{"compound": "Ba2C6(CN2)", "space_group": "P-3m1", "method": "DFT-r2SCAN", "cell volume [Å³]": 164.9, "number of formula units Z": 1, "volume per atom [Å³]": 14.99}
{"compound": "Nb3ZrTi2N6", "space_group": "P4/mmm", "method": "PET-OMat-S (machine-learned potential)", "cell volume [Å³]": 130.0, "number of formula units Z": 1, "volume per atom [Å³]": 10.83}
{"compound": "B2 W0.5Mo0.5", "space_group": "Pm-3m", "method": "DFT-r2SCAN", "cell volume (2 atoms) [Å³]": 31.41}
{"compound": "Ag1 In2 Ni1", "space_group": "P2/m", "method": "MACE-MPA-0 (machine-learned potential)", "cell volume [Å³]": 245.0, "number of atoms in the cell": 12}
{"compound": "Ba1 Eu2 Ni1 O5", "space_group": "Immm", "method": "r²SCAN+U", "cell volume [Å³]": 255.6, "number of atoms in the cell": 18}
{"compound": "Ba1 Cu2 O4", "space_group": "Fmmm", "method": "HSE06+D3", "cell volume (28 atoms) [Å³]": 422.0}
{"compound": "Pb1 Si9", "space_group": "I-4", "method": "PET-OMAD-S (machine-learned potential)", "cell volume [Å³]": 429.2, "number of atoms in the cell": 20}
{"compound": "In1 P1 Sc2", "space_group": "C2/m", "method": "DFT-HSE06", "cell volume [Å³]": 175.2, "number of atoms in the cell": 8}